Simulation summary

trigonal cesium nickel ruthenium bromide CsNiRuBr6 (P312, No. 149) by r2SCAN+U+rVV10 → m_e* (∥ ab) 15 m₀
AgTe2F11 (Ima2) by DFT (r2SCAN) → electron density-of-states effective mass 9.0 m₀, effective density of states for electrons at T = 300 K 6.7e+20 cm⁻³, energy difference between the first and second conduction bands 0.12 eV, hole effective mass 3.5 m₀, m*_DOS,h 3.6 m₀, effective density of states in the valence band at 300 K 1.7e+20 cm⁻³
RbNdP4O12 (C2/c) by r2SCAN shifted to the HSE06 gap → refractive index in the long-wavelength limit 1.60, electronic contribution to the dielectric constant 2.57, index of refraction n for 589 nm light 1.61, birefringence Δn at long wavelengths 0.026, birefringence Δn at 589 nm 0.027, Abbe coefficient 78
cubic tantalum aluminum carbide Ta3Al2C (P4132, No. 213) by DFT (r2SCAN) → mean force-constant self-term for Ta 258 N/m, mean force-constant self-term for Al 151 N/m, mean force-constant self-term for C 269 N/m
trigonal intermetallic Y2RhPt3In2 (P3m1, No. 156) by DFT (r2SCAN) → absorptive part of the interband relative permittivity at 0.5 eV 95, absorptive part of the interband relative permittivity at 0.75 eV 61, absorptive part of the interband relative permittivity at 1 eV 36, absorptive part of the interband relative permittivity at 1.25 eV 22, absorptive part of the interband relative permittivity at 1.5 eV 19, absorptive part of the interband relative permittivity at 2 eV 15
orthorhombic iridium sulfide Ir2S3 (Pbcn, No. 60) by BLYP → formation enthalpy -0.3 eV atom⁻¹ [observed: formation enthalpy -234 kJ/mol, or -0.485 eV/atom]
monoclinic La2O5Si, conduction-band electrons by r2SCAN+SOC (remark: The electrons are so heavy that they may hop rather than move in bands, which the calculation assumes) → peak thermoelectric power factor per relaxation time at 300 K 2.9 ×10¹⁰ W/(m K² s), peak thermoelectric power factor per relaxation time at 600 K 3.2 ×10¹⁰ W/(m K² s), peak thermoelectric power factor per relaxation time at 900 K 3.0 ×10¹⁰ W/(m K² s)
a-Al2O3 with a crystalline Re3Ru overlayer, with 4.5 O/nm² at the interface by DFT (r2SCAN) (remark: a learned potential made the glass) → work function of the metal surface exposed by separating the interface 5.473 eV, rigid work of separation 1.661 J/m²
tetragonal AlAsGa2P2 (I-4m2, No. 119) by DFT (r2SCAN) → computed bandgap 1.8 eV
Li2CuMgF6 (P1) by DFT (r2SCAN) → electron density-of-states effective mass 20 m₀, effective density of states for electrons at T = 300 K 2.2e+21 cm⁻³, spacing of the two lowest conduction bands in the spin channel of the CBM 3.81 eV, exchange splitting between the conduction band minima of the two spin channels 3.82 eV, m*_DOS,h 21 m₀, effective density of states in the valence band at 300 K 2.4e+21 cm⁻³
MoAl3 (C2/m) by DFT (r2SCAN) → CIE 1976 lightness 77, a* -1, b* -1, C* (CIELAB color) 1
monoclinic magnesium tantalum oxide Mg2Ta2O7 (C2/m, No. 12) by rev-vdW-DF2 → conduction-band effective mass 1.76 m₀